Computed values

Co1 Cu1 Ti1 (Cmcm, no. 63) was studied in r²SCAN, where its E above hull equals 164 meV per atom, its cohesive energy (E_coh) equals 4.54 eV per atom, its density of states at the Fermi energy equals 0.76 per eV per atom, its Sommerfeld parameter γ from the bare DOS at EF equals 5.40 mJ/(mol K²) and its density ρ equals 7.48 g/cm3.
Mo1 S8 Ta1 Ti2 (Imm2, no. 44) was studied in PBEsol+DMFT, where its electronic specific heat coefficient Cel/T equals 5.59 mJ/(mol K²).
Within PBEsol+DMFT, As2 Mo1 Ni9 (P4/mmm, no. 123) is found to have an electronic specific heat coefficient Cel/T of 53.71 mJ/(mol K²).
Within r²SCAN+rVV10, amorphous Hf67Ti23Nb10 oxide (remark: a learned potential made the glass) is found to have a S_vib at T = 300 K of 2.35 k_B per atom and a zero point energy EZP of 70.0 meV per atom.
Cu2 Pd1 Pt1 (Fm-3m, no. 225) was studied in GGA-PBEsol, where its lowest zone-centre optic mode frequency (negative when imaginary) equals 138.4 1/cm, its isotropically averaged linear thermal expansion coefficient (TEC) at 300 K equals 11.38 ppm/K, its heat-capacity-weighted average of the mode Grüneisen parameters at 300 K equals 2.287, its Cp (300 K) equals 99.20 J/(mol K) and its 298.15 K entropy equals 144.20 J/(mol K).
Within r²SCAN, Cu10Sb3 with 4 of 20 Cu atoms replaced by Ag (remark: it fails the test of stability) is found to have a (V_compound − V_elements)/V_elements of -7.06 %, a formation energy of 0.0981 eV/atom and a signed distance to the convex hull of competing phases (negative if stable) of 0.098 eV/atom.
NbS2 (Fmm2) was studied in PBEsol+DMFT, where its electronic specific heat coefficient Cel/T equals 7.401 mJ/(mol K²). Measurements on NbS2 (phase not stated) find a Sommerfeld coefficient of 10.71 mJ/(mol K²).
Within r²SCAN, Ca10 O24 P6 Se1 (P-3, no. 147) is found to have an isochoric molar heat capacity at 50 K of 119 J/(mol K), an isochoric molar heat capacity at 100 K of 328 J/(mol K), an isochoric molar heat capacity at 200 K of 578 J/(mol K), an isochoric molar heat capacity at 298 K of 713 J/(mol K), an isochoric molar heat capacity at 600 K of 906 J/(mol K) and an isochoric molar heat capacity at 1000 K of 976 J/(mol K).
Pd6 Ti1 Y2 (P6/mmm, no. 191) was studied in PBEsol+DMFT, where its electronic specific heat coefficient Cel/T equals 15.165 mJ/(mol K²).
Al1 Fe1 O6 Sr2 (Fm-3m, no. 225) was studied in r²SCAN+U, where its E above hull equals 59 meV per atom, its density of states at the Fermi energy equals 0.07 per eV per atom, its Sommerfeld parameter γ from the bare DOS at EF equals 1.5 mJ/(mol K²) and its density ρ equals 5.44 g/cm3.
Cu3Ga3SnSe8 (P-4) was studied in r²SCAN, harmonic, at constant volume, where its Cv (r2SCAN, harmonic, T = 298 K) equals 356 J/(mol K).
Within r²SCAN, NiGaV3Se8 (R3m) is found to have an isochoric molar heat capacity at 50 K of 92 J/(mol K), an isochoric molar heat capacity at 100 K of 204 J/(mol K), an isochoric molar heat capacity at 200 K of 283 J/(mol K), an isochoric molar heat capacity at 298 K of 304 J/(mol K), an isochoric molar heat capacity at 600 K of 320 J/(mol K) and an isochoric molar heat capacity at 1000 K of 322 J/(mol K).
In1 N1 Sr2 Zn1 (P2_1/m, no. 11) was studied in r²SCAN+rVV10, where its E above hull equals 77 meV per atom, its cohesive energy (E_coh) equals 3.17 eV per atom, its density of states at the Fermi energy equals 0.33 per eV per atom, its Sommerfeld parameter γ from the bare DOS at EF equals 3.95 mJ/(mol K²) and its density ρ equals 4.84 g/cm3.
Within r²SCAN, As1 Pd1 Y1 (P6_3mc, no. 186) is found to have an E above hull of 17 meV per atom, a cohesive energy (E_coh) of 4.99 eV per atom, a density of states at the Fermi energy of 0.12 per eV per atom, a Sommerfeld parameter γ from the bare DOS at EF of 0.84 mJ/(mol K²) and a density ρ of 7.51 g/cm3.
Within r²SCAN, harmonic, at constant volume, Ag4 Zn3 (I4/mmm, no. 139) is found to have a Cv (r2SCAN, harmonic, T = 298 K) of 170.1 J/(mol K).
CaNi2Si2 (P4/nmm) was studied in r²SCAN, where its E above hull equals 20 meV per atom, its cohesive energy (E_coh) equals 4.78 eV per atom, its density of states at the Fermi energy equals 0.49 per eV per atom, its Sommerfeld parameter γ from the bare DOS at EF equals 5.80 mJ/(mol K²) and its density ρ equals 4.75 g/cm3.